{"formula": "Sc5Cr", "sg": "Cmmm", "xc": "r²SCAN", "remark": "not the ground state", "lowest optical phonon at the zone centre (negative if imaginary) [cm⁻¹]": 56.45}
{"formula": "CrFe2Co", "sg": "I-4m2", "xc": "PBEsol+DMFT", "largest lasting moment of a d shell in the paramagnet [μB]": 0.681, "largest instantaneous moment of a d shell [μB]": 2.018, "mass enhancement of the quasiparticles": 1.727}
{"formula": "Hf-Re-Rh compound Hf2ReRh", "sg": "Fm-3m", "xc": "r²SCAN", "volume [Å³/atom]": 17}
{"formula": "matlockite-type NdOCl", "xc": "r²SCAN", "mean Bader charge (Nd) [e]": 2.18, "mean Bader charge (O) [e]": -1.38, "mean Bader charge (Cl) [e]": -0.80}